[r2SCAN+U] Fe2Sr3GeO9 in P-3m1, No. 164: inverse volume compressibility = 162 GPa
[DFT-r2SCAN] iron thioaluminate in Fd-3m, No. 227: inverse volume compressibility = 91.9 GPa